First-principles data

Crystal & Space group & Method & Remark & Total magnetic moment [μB/formula unit] \\
\hline
HfV2O4 & Imma, No. 74 & DFT (PBEsol) & - & 0.00 \\
BaAs2O6 & P-31m, No. 162 & r2SCAN meta-GGA & - & 0.00 \\
beta-As4S4 & - & HSE06+D3 & - & 0.00 \\
GeNb2Te4 & P21/c & r2SCAN+rVV10 & - & 0.00 \\
Co3ZnTlSb12 & R-3 & r2SCAN meta-GGA & - & 0.00 \\
TiWCo4 & F-43m, No. 216 & DFT-LDA & - & 0.00 \\
Ti2ICl3 & Pmn21 & r2SCAN+U+rVV10 & - & 0.00 \\
Li2MnV3O8 & R3m, No. 160 & LAK & another spin order may be lower & 8.00 \\
MoCu6 & R-3 & r2SCAN meta-GGA & - & 0.57 \\
Cs2PoO3 & P63 & r2SCAN meta-GGA & - & 0.00 \\
BaCaGa4O8 & Imm2 & r2SCAN meta-GGA & - & 0.00 \\
ReCo3Ge5Te3 & Pc, No. 7 & r2SCAN meta-GGA & - & 0.00 \\
MnN2S2 & P-3m1, No. 164 & HSE06 hybrid DFT & another spin order may be lower & 3.0 \\
K2Se2O7 & C2/c, No. 15 & r2SCAN+rVV10 & - & 0.00 \\
MnAl2O4 spinel & Fd-3m & r2SCAN+U & - & 0.00 \\
NbPt2Ni & C2/m, No. 12 & DFT-LDA & - & 0.00 \\
HgCoNpO6 & C2/c, No. 15 & r2SCAN+U & - & 0.00 \\
EuCd2As2 & P-3m1 & DFT (PBE) & - & 6.97 \\
Ba3MnN3 & P63/m & BLYP & other calculations of this phase find no net moment & 1.02 \\
MoTeSe & P-3m1, No. 164 & r2SCAN+rVV10 & - & 0.00 \\
LiAl5Te8 & P-42m, No. 111 & r2SCAN meta-GGA & - & 0.00 \\
Fe3Ni & Cmmm & r2SCAN meta-GGA & - & 8.85 \\
Na2IrO3 & C2/m & r2SCAN meta-GGA & - & 1.00 \\
Zn2As2O7 & P21/c, No. 14 & r2SCAN meta-GGA & - & 0.00 \\
ZrSn2S6 & P-31m, No. 162 & r2SCAN+rVV10 & - & 0.00 \\
HfCl2F2 & I4/mmm & r2SCAN+rVV10 & - & 0.00 \\
Li2BeSi & P63/mmc, No. 194 & r2SCAN meta-GGA & - & 0.00 \\
Heusler ErPd2In & - & WC & other calculations of this phase find no net moment & 2.58 \\
Cs2YPuO6 & Fm-3m, No. 225 & r2SCAN meta-GGA & - & 0.00 \\
LaTiO2Te & P4/mmm, No. 123 & DFT-LDA & doubtful & 0.00 \\
NbB3C3 & Pm-3n, No. 223 & DFT (PBE) & - & 0.00 \\
Bi2TeSe5 & R-3m, No. 166 & r2SCAN+rVV10 & - & 0.00 \\